crystal  symmetry  theory  remark  result
Au2Cu2AlIn3Te8  C2  GGA-PBEsol  -  conventional cell volume 970.9 Å³; number of formula units Z 2
Lu₂C₃N₆  #167  r²SCAN  -  conventional cell volume (hexagonal axes, 66 atoms) 1002 Å³; volume per atom 15.19 Å³
Cu₂ZnSiSe₂Te₂  #5  GGA-PBEsol  -  conventional cell volume 372.8 Å³; number of formula units Z 2
Cd₄SSe₂Te  #160  MACE-MPA-0 (machine-learned potential)  -  conventional cell volume (hexagonal axes, 24 atoms) 738.7 Å³
ThTe₂Br₂  #12  rev-vdW-DF2  -  conventional cell volume (Z = 4) 683.6 Å³
KSrZrNbO₆  #216  DFT-LDA  -  conventional cell volume (Z = 4) 531.1 Å³; volume per atom 13.28 Å³
RbKF₂ (rubidium potassium fluoride)  #166  PET-MAD-S 1.6 (machine-learned potential)  -  conventional cell volume (hexagonal axes) 245.9 Å³; number of formula units Z 3; volume per atom 20.49 Å³
Fe₂PtB₂ (iron platinum boride)  #127  SevenNet-0 (machine-learned potential)  doubtful: it relaxed to a cell whose proportions differ from the given one's by over 8%  conventional cell volume 100.2 Å³; number of atoms in the cell 10
K₂PbSe₂O₈  #166  PBEsol+D3  -  conventional cell volume (hexagonal axes) 586.4 Å³; number of formula units Z 3
Al₅PAs₄  #160  MACE-MPA-0 (machine-learned potential)  -  conventional cell volume (hexagonal axes) 684.1 Å³; number of formula units Z 3; volume per atom 22.80 Å³
Ba5Au2O8  I4/mmm  HSE  -  conventional cell volume 523.5 Å³; number of formula units Z 2
Ba2Mg6PbSi2  Cm  SevenNet-l3i5 (machine-learned potential)  -  conventional cell volume (Z = 4) 1240 Å³
disilicon tritelluride  #162  r2SCAN+rVV10  -  conventional cell volume 282.3 Å³; number of atoms in the cell 10; volume per atom 28.23 Å³
La₃Se₂S  #71  MACE-MPA-0 (machine-learned potential)  -  conventional cell volume 328.1 Å³; number of formula units Z 2
NaCl-type barium monoxide  -  rigid-ion Morse (force field)  -  conventional cell volume 166.5 Å³; number of atoms in the cell 8; volume per atom 20.81 Å³
β-zirconium  #229  GGA-PBEsol  -  conventional cell volume (2 atoms) 43.41 Å³
Sr₂Pd₄As₃Bi  #115  GGA-PBEsol  -  conventional cell volume (10 atoms) 207.4 Å³
CsBrClF  #186  r²SCAN  -  conventional cell volume (8 atoms) 308.0 Å³
TaRuSi (tantalum ruthenium silicide)  #63  MACE-MPA-0 (machine-learned potential)  -  conventional cell volume (Z = 4) 179.8 Å³; volume per atom 14.99 Å³
V₃Re₃OsSi (vanadium rhenium osmium silicide)  #166  GGA-PBEsol  -  conventional cell volume (hexagonal axes, 24 atoms) 319.7 Å³
barium monosilicide  #19  r2SCANh  -  conventional cell volume 501.1 Å³; number of atoms in the cell 16
cubic perovskite LiWO₃  #221  GGA-PBEsol  -  conventional cell volume 57.26 Å³; number of atoms in the cell 5; volume per atom 11.45 Å³
SrLu₂Se₄ (strontium lutetium selenide)  #62  r²SCAN  -  conventional cell volume (Z = 4) 747.0 Å³
Cu₂ZnI₄ (copper zinc iodide)  #121  DFT-LDA  -  conventional cell volume (Z = 2) 411.5 Å³